First-principles data

| crystal | space group | method | single-layer ionization energy (IE) [eV] | electron affinity of the monolayer [eV] | layer thickness between outermost atomic planes [angstrom] | lattice strain on going from bulk to free-standing monolayer [%] | interlayer distance in the bulk crystal [angstrom] | shortest interlayer contact [angstrom] |
|---|---|---|---|---|---|---|---|---|
| CdI$_{6}$Sr$_{2}$ | P$\bar{3}$1m | r²SCAN+rVV10 | 7.09 | 3.60 | 3.57 | 0.0 | 7.03 | 4.25 |